First-principles data

compound  symmetry  functional  result
YRuRhB2  I-4m2  r2SCAN  nearest neighbours (Rh–B) 2.12 Å; nearest neighbours (Ru–B) 2.12 Å; nearest neighbours (Y–Ru) 3.05 Å
V5RuGe2  P-4m2  r2SCAN  nearest neighbours (V–V) 2.34 Å; nearest neighbours (V–Ru) 2.38 Å; nearest neighbours (V–Ge) 2.62 Å
CaBiO3  C2/m  r2SCAN  nearest neighbours (Bi–O) 2.11 Å; nearest neighbours (Ca–O) 2.32 Å
Ba8RhAu2  C2/m  r2SCAN+rVV10  nearest neighbours (Ba–Rh) 2.98 Å; nearest neighbours (Ba–Au) 3.22 Å
La4Sb2N2Se  C2/m  r2SCAN+rVV10  nearest neighbours (La–N) 2.26 Å; nearest neighbours (Sb–Sb) 2.86 Å; nearest neighbours (La–Se) 3.05 Å
Nb2Au  I4/mmm  r2SCAN  nearest neighbours (Au–Au) 2.81 Å; nearest neighbours (Nb–Nb) 2.81 Å
MnNi4Ir  Cmmm  r2SCAN  nearest neighbours (Ni–Ni) 2.45 Å; nearest neighbours (Mn–Ir) 2.55 Å
BaAu2BiSb  P2_1/m  r2SCAN+rVV10  nearest neighbours (Au–Sb) 2.67 Å; nearest neighbours (Au–Bi) 2.95 Å; nearest neighbours (Ba–Au) 3.37 Å
MnPa6Cl15  Fmm2  r2SCAN+U+rVV10  nearest neighbours (Mn–Pa) 2.36 Å; nearest neighbours (Pa–Cl) 2.70 Å
C22H22I8N4S4  P-1  r2SCAN+rVV10  nearest neighbours (C–H) 1.08 Å; nearest neighbours (H–N) 1.10 Å; nearest neighbours (C–N) 1.33 Å; nearest neighbours (C–S) 1.75 Å; nearest neighbours (I–I) 2.80 Å
Rb3IrH6  Fm-3m  r2SCAN  nearest neighbours (Ir–H) 1.67 Å; nearest neighbours (Rb–H) 2.67 Å
leiteite (ZnAs2O4)  -  r2SCAN+rVV10  nearest neighbours (As–O) 1.76 Å; nearest neighbours (Zn–O) 1.95 Å
Tl3Ce3NpSe8  R-3m  r2SCAN+rVV10  nearest neighbours (Np–Se) 2.85 Å; nearest neighbours (Ce–Se) 2.96 Å; nearest neighbours (Tl–Se) 3.31 Å
NaNpO2(OH)2  P2_12_12_1  r2SCAN+U  nearest neighbours (O–H) 0.97 Å; nearest neighbours (Np–O) 1.87 Å; nearest neighbours (Na–O) 2.32 Å
C4H6Ag2Mo4N6O13  P-1  r2SCAN+rVV10  nearest neighbours (N–H) 1.04 Å; nearest neighbours (C–H) 1.07 Å; nearest neighbours (C–N) 1.32 Å; nearest neighbours (O–H) 1.64 Å; nearest neighbours (Mo–O) 1.70 Å; nearest neighbours (Ag–N) 2.13 Å
Ba5Sb3H  I4/mcm  r2SCAN+rVV10  nearest neighbours (Ba–H) 2.63 Å; nearest neighbours (Ba–Sb) 3.39 Å
Y8SbAs3Te4  R-3m  r2SCAN+rVV10  nearest neighbours (Y–As) 2.87 Å; nearest neighbours (Y–Sb) 2.98 Å; nearest neighbours (Y–Te) 3.06 Å
BaAgAuF6  C2  r2SCAN  nearest neighbours (Au–F) 1.93 Å; nearest neighbours (Ag–F) 2.15 Å; nearest neighbours (Ba–F) 2.69 Å
Mg2NiRhGe2  Ibam  r2SCAN  nearest neighbours (Ni–Ge) 2.42 Å; nearest neighbours (Rh–Ge) 2.50 Å; nearest neighbours (Mg–Ge) 2.76 Å
Eu3AlVS7  P6_3  r2SCAN  nearest neighbours (Al–S) 2.22 Å; nearest neighbours (V–S) 2.42 Å; nearest neighbours (Eu–S) 2.82 Å
RhGa3  Cmcm  r2SCAN  nearest neighbours (Rh–Ga) 2.55 Å; nearest neighbours (Ga–Ga) 2.56 Å
NH4V(HPO3)2  Cmc2_1  r2SCAN+U+rVV10  nearest neighbours (N–H) 1.02 Å; nearest neighbours (H–P) 1.39 Å; nearest neighbours (P–O) 1.52 Å; nearest neighbours (V–O) 1.98 Å
CuBSeS  Cc  r2SCAN  nearest neighbours (B–S) 1.95 Å; nearest neighbours (B–Se) 2.08 Å; nearest neighbours (Cu–S) 2.26 Å
TiTaFeIr  F-43m  r2SCAN  nearest neighbours (Ta–Fe) 2.68 Å; nearest neighbours (Ti–Fe) 2.68 Å; nearest neighbours (Ti–Ir) 2.68 Å